Calculated properties

Fe2Pt3Ni (C2/m) by EAM (force field) -> lowest zone-centre optic mode frequency (negative when imaginary) 72.89 cm⁻¹
Ti2ZrZn3 (P4/mmm) by DFT-PBEsol -> lowest zone-centre optic mode frequency (negative when imaginary) 115.9 cm⁻¹
MgSnO2 (I4mm), (100)-plane biaxial strain: -0.5% by PET-OMat-S+D3(BJ) (machine-learned potential) -> lowest zone-centre optic mode frequency (negative when imaginary) 204.4 cm⁻¹
LaTaNbPt2 (I-4m2) by DFT-PBEsol -> lowest zone-centre optic mode frequency (negative when imaginary) 62.89 cm⁻¹
β-MoB, (010)-plane biaxial strain: +1% by PET-OMat-S (machine-learned potential) -> lowest zone-centre optic mode frequency (negative when imaginary) 202.4 cm⁻¹
NiAuPb2 (P-3m1) by DFT-HSE06 -> lowest zone-centre optic mode frequency (negative when imaginary) 77.39 cm⁻¹
Hf2RhAu3 (P4mm), +1% uniaxial strain along [110], other dimensions held by DFT-PBEsol -> lowest zone-centre optic mode frequency (negative when imaginary) 67.19 cm⁻¹
IrSnSe (P2_1/c) by DFT-r2SCAN -> lowest zone-centre optic mode frequency (negative when imaginary) 84.09 cm⁻¹
MoSi2-type Au2Al by optB88-vdW -> lowest zone-centre optic mode frequency (negative when imaginary) 77.87 cm⁻¹
ordered SrS0.5Te0.5 (P4/mmm) by vdW-DF-C09 -> lowest zone-centre optic mode frequency (negative when imaginary) 55.24 cm⁻¹
GeSiC (P3m1), -1% axial strain in the [0001] direction by MACE-MPA-0 (machine-learned potential) -> lowest zone-centre optic mode frequency (negative when imaginary) 88.48 cm⁻¹
Hf5MoNi4 (P4/mmm) by DFT-PBEsol -> lowest zone-centre optic mode frequency (negative when imaginary) 38.54 cm⁻¹
ferroelectric LiNbO3 (R3c), +1% biaxial strain in the (0001) plane by DFT-PBEsol -> lowest zone-centre optic mode frequency (negative when imaginary) 142.7 cm⁻¹, ε_∞ (isotropic average) 5.431, direction-averaged n(0) 2.330, optical birefringence (extraordinary minus ordinary) -0.055; vs experimental value: unstrained LiNbO3 (R3c): electronic permittivity = 4.5 (single crystal, at 1060 nm, square of refractive index at 1.06 um), refractive index = 2.2 (average index), size of the birefringence = 0.09 (single crystal, at 589 nm)
Ba2LuAgO4 (P4/mmm), on the lattice of Ba2ScAgO4 by MACE-MPA-0+D3(BJ) (machine-learned potential) -> lowest zone-centre optic mode frequency (negative when imaginary) 73.90 cm⁻¹
ordered Al0.25In0.75Se (Pm-3m), fixed AlIn3Te4 cell by PET-OMat-S (machine-learned potential) -> lowest zone-centre optic mode frequency (negative when imaginary) -133.5 cm⁻¹
ordered In0.4Al0.6As (I-4m2), external pressure of 1 GPa by PET-MAD-S 1.6 (machine-learned potential) -> lowest zone-centre optic mode frequency (negative when imaginary) 49.05 cm⁻¹
K2LiAlH6 (Fm-3m) by DFT-PBEsol -> lowest zone-centre optic mode frequency (negative when imaginary) 154.1 cm⁻¹, ε_∞ (isotropic average) 3.688, direction-averaged n(0) 1.920, optical birefringence (extraordinary minus ordinary) 0.000
ordered Mg0.25Zn0.75Se0.5Te0.5 (P3m1), (0001)-plane biaxial strain: -2.4% by vdW-DF2 -> lowest zone-centre optic mode frequency (negative when imaginary) 33.37 cm⁻¹
MgPtPd2 (P4/mmm), +1% biaxial strain in the (001) plane by DFT-HSE06 -> lowest zone-centre optic mode frequency (negative when imaginary) 115.8 cm⁻¹
ordered Cd0.375Hg0.25Zn0.375S (P3m1), (0001)-plane biaxial strain: -1% by PET-MAD-S 1.6+D3(BJ) (machine-learned potential) -> lowest zone-centre optic mode frequency (negative when imaginary) 14.19 cm⁻¹
B4CO4 (I-4), external pressure of 2.5 GPa by DFT-r2SCAN -> lowest zone-centre optic mode frequency (negative when imaginary) 492.1 cm⁻¹, directionally averaged lattice thermal conductivity κ_L at 300 K 145.5 W/m-K, lattice contribution to the thermal conductivity normal to the c axis at 300 K 147.6 W/m-K, κ_ph ∥ c at 300 K 141.2 W/m-K, average κ_L at 300 K (isotopically pure) 154.4 W/m-K
La6Cu3Ni (Amm2), +1% axial strain in the [010] direction by PET-OMAD-S (machine-learned potential) -> lowest zone-centre optic mode frequency (negative when imaginary) -31.10 cm⁻¹
L12 TaCo3, (001)-plane biaxial strain: +1.5% by vdW-DF-cx -> lowest zone-centre optic mode frequency (negative when imaginary) 163.1 cm⁻¹
LaPdZn2Si (I4mm) by MACE-MPA-0 (machine-learned potential) -> lowest zone-centre optic mode frequency (negative when imaginary) 81.28 cm⁻¹